Simulation summary

| Compound | Space group | Case | Theory | Remark | Result |
|---|---|---|---|---|---|
| Hg4AsP7 | P1 | - | DFT (r2SCAN) | - | volume per atom 23.6 Å³ per atom |
| Sr3Ce2ZrP6 | #12 | - | r2SCAN+rVV10 | - | E_hull 6 meV per atom; crystal binding energy relative to isolated atoms 4.96 eV per atom; ρ 4.50 g/cm3 |
| Cu2CdGeTe4 | I-42m | holes | r2SCAN + spin-orbit coupling | The undoped crystal's own electrons and holes change the coefficient by 10 μV/K or more up to 10¹⁹ per cm³ at 300 K, up to 10²⁰ at 600 K and up to 10²⁰ at 900 K, and the second set's often at heavier doping and lower temperature too. Those values, of which some even have their sign reversed, hang on the gap, and on giving electrons and holes the same relaxation time. r2SCAN usually makes a gap too narrow. HSE06 gives these bands a gap of 0.48 eV | maximum S²σ/τ at 300 K 4.4 ×10¹⁰ W/(m K² s); maximum S²σ/τ at 600 K 17 ×10¹⁰ W/(m K² s); maximum S²σ/τ at 900 K 35 ×10¹⁰ W/(m K² s) |
| WPt | Pmma | - | DFT (r2SCAN) | - | reflectance trough wavelength 490 nm; reflectivity at the bottom of the spectral dip 49 % |
| C6H18BGaO | #14 | at 0.5 GPa | revPBE0 | - | theoretical band gap 7.87 eV |
| HfTiNb | #12 | - | DFT (r2SCAN) | - | L* (CIELAB colour) 78; a* (CIELAB colour) 0.00; b* value 0.00; CIELAB chroma 0.00 |
| CaNi2Si | Pmmn | - | vdW-DF-cx | doubtful: it includes the strain energy of another functional's geometry | E_f -0.55 eV per atom |
| Mo2CrMn3 | R-3m | +1% biaxial strain in the (0001) plane, other dimensions held | r2SCAN+rVV10 | - | electronic DOS in a window of about ±0.2 eV centered on the Fermi energy 1.375 states/eV per atom; strain-induced change in total energy 5.109 meV per atom; average in-plane stress (tensile positive) 6.403 GPa |
| Hf2TaC2N | #194 | (10-14) facet | DFT (r2SCAN) | - | E_vac − EF 3.76 eV |
| LaSnBi | #129 | (110) facet | r2SCAN+rVV10 | perhaps lowered by a distortion | surface energy 0.62 J m-2 |
| W2MoTe6 | #156 | - | DFT (r2SCAN) | - | powder SHG coefficient 5.27 pm/V; maximum SHG coefficient d for parallel pump and harmonic polarizations 7.50 pm/V; Miller's delta 0.002 pm/V |
| SrMg3Si2 | C2/m | - | HSE06 + spin-orbit coupling | - | electrical conductivity divided by relaxation time (undoped, third-best conducting axis, 300 K) 33 ×10¹⁸ per Ω m s; electrical conductivity divided by relaxation time (undoped, third-best conducting axis, 600 K) 33 ×10¹⁸ per Ω m s; electrical conductivity divided by relaxation time (undoped, third-best conducting axis, 900 K) 33 ×10¹⁸ per Ω m s |
| VTaFe4 | #216 | - | SevenNet-0 (machine-learned potential) | without LO-TO splitting | ω_max(Γ) 334 cm^-1 |
| Ni0.82P0.18 glass | - | - | DFT (r2SCAN) | a learned potential made the glass | harmonic lattice specific heat CV at 500 K 0.447 kJ/(kg K); harmonic lattice specific heat CV at 600 K 0.452 kJ/(kg K) |
| La3CuAl3Ge2 | P-62m | - | DFT (r2SCAN) | - | Drude plasma frequency 2.79 eV; vF,rms 3.81 ×10⁵ m/s; resistivity–mean free path product (ρλ) 25.2 ×10⁻¹⁶ Ω m²; lowest free-carrier plasma energy 2.37 eV; largest principal value of ωp 2.97 eV; ρ0λ along the best axis 22.4 ×10⁻¹⁶ Ω m² |
| CsYP4O12 | #14 | - | r2SCAN + spin-orbit coupling | - | SOC-induced valence-band spin splitting 0.00 meV; spin-splitting parameter α of the valence band 0.00 eV Å; spin splitting of the conduction band 0.00 meV; conduction band spin splitting parameter αc 0.00 eV Å |
| φ-AgIn2 | - | Ni_Ag defect, 1 in 8 | PET-OMat-S (machine-learned potential) | - | substitutional energy 0.01 eV |
| Rb6I3BrCl2 | C2/m | - | r2SCAN+rVV10 | - | volume per atom 42.3 Å³ per atom |
| wurtzite-kesterite Cu2ZnSiS4 | - | at 300 K | DFT (r2SCAN) | - | cubic anharmonic force as a percentage of the harmonic force at classical thermal displacements 19; four-phonon share of heat-carrying phonon scattering in per cent 12; coherences' conductivity κC as a percentage of total lattice thermal conductivity 2 |
| Rb2CuFeCl6 | #225 | - | r2SCAN+U | - | shortest Fe–Cl bond length 2.43 Å; shortest Cu–Cl bond length 2.50 Å; shortest Rb–Cl bond length 3.49 Å |
| YNiO3 | #62 | O vacancy diffusion, path: the easiest | r2SCAN+U on a learned potential's paths | - | activation energy for migration 0.87 eV |
| Zr2InS | #160 | - | WC | - | electronic DOS in a window of about ±0.2 eV centered on the Fermi energy 0.546 states/eV per atom; ⟨vF⟩ 3.890 10⁵ m/s |
| Li5La5Si4N12 | #117 | V_Si defect | r2SCAN with HSE06 band edges | - | zero-phonon line for electron capture in charge state +2 1.88 eV; relaxation energy E_rel (electron capture, initial charge +2) 0.71 eV; ⟨ħω⟩ (e⁻ capture, initial q = +2) 89 meV; lower limit on the Huang–Rhys factor for electron capture by a center of charge +2 8.1; classical electron capture barrier ΔEb (initial charge +2) 0.48 eV; vertical emission energy for radiative electron capture by the +2 state 1.17 eV |
| cubic BAs | F-43m | Be on B's site next to Be on B's site | hybrid DFT (HSE06) | - | (−/0) thermodynamic transition level above the valence band edge 0.14 eV; (−/0) thermodynamic transition level below the conduction band edge 1.69 eV; (2−/−) thermodynamic transition level above the valence band edge 0.45 eV; (2−/−) thermodynamic transition level below the conduction band edge 1.38 eV |